Calculated properties

Q: What does r2SCAN meta-GGA give for the (102) surface of NdMnGeH [P4/nmm] (ending in MnH over Ge)?
A: The average surface stress (fxx + fyy)/2 (positive in tension) is 0.4 N/m.

Task: estimate the r2SCAN meta-GGA result for Ca3AuSi3 [C2/m].
Answer: bare Drude plasma energy 2.70 eV, smallest principal value of unscreened ħω_p 1.47 eV, position of the lowest plasmon resonance 13.50 eV, solar absorptivity of the opaque material 57 %, daylight transmittance of a 10 nm film 30 % and spectral width of the hyperbolic regime 0.20 eV

Q: What does r²SCAN+rVV10 give for Ga2TeSe2 [Cc]?
A: The average Bader volume per Ga atom is 15.8 Å³, the average Bader volume per Te atom is 38.4 Å³ and the average Bader volume per Se atom is 33.4 Å³.

Task: estimate the HSE06 hybrid DFT result for BiTa3S6 [P6322] (remark: without spin-orbit coupling).
Answer: calculated E_gap 0.16 eV

Q: What does r²SCAN+U+rVV10 give for CsLiCoI4 [P21/m]?
A: The E_hull is 23 meV per atom, the crystallographic density Dx is 4.39 g/cm3 and the E_form (SOC) is -1.006 eV/atom.

Task: estimate the r²SCAN + SOC result for free holes in Cs2Al2Si3O10 [Fdd2].
Answer: Seebeck coefficient (1e+18 cm⁻³ doping, 300 K) 682 uV/K, Seebeck coefficient (1e+19 cm⁻³ doping, 300 K) 484 uV/K, Seebeck coefficient (1e+20 cm⁻³ doping, 300 K) 288 uV/K and Seebeck coefficient (1e+21 cm⁻³ doping, 300 K) 106 uV/K

Task: estimate the r2SCAN meta-GGA result for iridium diselenide [Pnma].
Answer: 5d orbital population per Ir atom (occupied states) 7.7, centre of gravity of the occupied Ir 5d states with respect to the Fermi energy -3.18 eV, 4p orbital population per Se atom (occupied states) 4.2 and centre of gravity of the occupied Se 4p states with respect to the Fermi energy -4.12 eV

Q: What does vdW-DF-cx give for CsRbIBr [Imm2]?
A: The conduction-band effective mass is 0.36 m₀.

Task: estimate the HISS result for TaW5 [Cmmm] (-1.2% uniaxial strain along [001]).
Answer: calculated E_gap 0.00 eV

Q: What does r²SCAN+rVV10 give for CoOs(NH3)6(SCN)6 [P-1]?
A: The cohesive energy with SOC is 4.18 eV/atom.

Task: estimate the r²SCAN + SOC result for electrons in AuAlTe [C2/m] (remark: The undoped crystal's own electrons and holes change the coefficient by 10 μV/K or more up to 10²¹ per cm³ at 300 K, up to 10²¹ at 600 K and up to 10²¹ at 900 K, and the second set's often at heavier doping and lower temperature too. Those values hang on the overlap, and on giving electrons and holes the same relaxation time. r2SCAN can close a real gap. HSE06 gives these bands no gap).
Answer: Seebeck coefficient (1e+18 cm⁻³ doping, 600 K) -13 uV/K, Seebeck coefficient (1e+19 cm⁻³ doping, 600 K) -14 uV/K, Seebeck coefficient (1e+20 cm⁻³ doping, 600 K) -22 uV/K and Seebeck coefficient (1e+21 cm⁻³ doping, 600 K) -49 uV/K

Task: estimate the r²SCAN shifted to the HSE06 gap + SOC result for Rb4ZnBi2 [R-3m].
Answer: refractive index at 589 nm (E ⊥ c) 2.60 and refractive index along the c axis at 589 nm 3.51